{"compound": "TiTaB2", "space_group": "Pmmm", "method": "r2SCAN meta-GGA", "unit cell volume [Å³]": 87.76, "number of formula units Z": 2, "volume per atom [Å³]": 10.97}
{"compound": "cubic AuSn₂", "space_group": "#225", "method": "GGA-PBE", "unit cell volume [Å³]": 319.2, "number of atoms in the cell": 12}
{"compound": "rhombohedral ZnHg₃S₃Se", "space_group": "#160", "method": "DFT-LDA", "unit cell volume (hexagonal axes) [Å³]": 569.7, "number of formula units Z": 3}
{"compound": "B2 WMo", "space_group": "Pm-3m", "method": "GGA-PBE", "unit cell volume [Å³]": 31.75, "number of formula units Z": 1}